First-principles data

formula	space group	theory	result
Pu₂(SO₄)₃	No. 15	r²SCAN+U	per-atom electron population of the occupied O(2p) states 4.8; band center ε_2p − E_VBM of occupied O states -4.76 eV
U₃NiRu₂Al₃	No. 189	r2SCAN	per-atom electron population of the occupied U(6d) states 2.9; occupied U 6d band centre relative to E_F -2.74 eV; per-atom electron population of the occupied U(5f) states 2.8; occupied U 5f band centre relative to E_F -0.93 eV; per-atom electron population of the occupied Ni(3d) states 8.8; occupied Ni 3d band centre relative to E_F -2.36 eV
Ti₃V₂Ga₃	No. 71	r2SCAN	per-atom electron population of the occupied Ga(4p) states 2.5; occupied Ga 4p band centre relative to E_F -2.76 eV
MnInMoF6	P-31c	r²SCAN+U	per-atom electron population of the occupied Mo(4d) states 3.9; band center ε_4d − E_VBM of occupied Mo states -2.90 eV; per-atom electron population of the occupied F(2p) states 5.6; band center ε_2p − E_VBM of occupied F states -4.90 eV
Mg₃In₁₂Sn	No. 123	r2SCAN	per-atom electron population of the occupied In(5s) states 1.3; occupied In 5s band centre relative to E_F -4.82 eV; per-atom electron population of the occupied In(5p) states 2.0; occupied In 5p band centre relative to E_F -3.51 eV; per-atom electron population of the occupied Sn(5s) states 1.6; occupied Sn 5s band centre relative to E_F -6.37 eV
KHoIn₂I₆	No. 146	r²SCAN+rVV10	per-atom electron population of the occupied I(5p) states 5.4; band center ε_5p − E_VBM of occupied I states -2.04 eV
Rb₂Ca₂NpO₆	No. 12	r²SCAN+U	per-atom electron population of the occupied Rb(4p) states 6.0; band center ε_4p − E_VBM of occupied Rb states -9.87 eV; per-atom electron population of the occupied Np(6d) states 1.7; band center ε_6d − E_VBM of occupied Np states -2.71 eV; per-atom electron population of the occupied Np(5f) states 3.5; band center ε_5f − E_VBM of occupied Np states -1.07 eV
MnPt₁₂Al₃	No. 123	r2SCAN	per-atom electron population of the occupied Mn(3d) states 5.5; occupied Mn 3d band centre relative to E_F -2.87 eV; per-atom electron population of the occupied Pt(5d) states 9.0; occupied Pt 5d band centre relative to E_F -3.60 eV; per-atom electron population of the occupied Al(3p) states 2.1; occupied Al 3p band centre relative to E_F -5.06 eV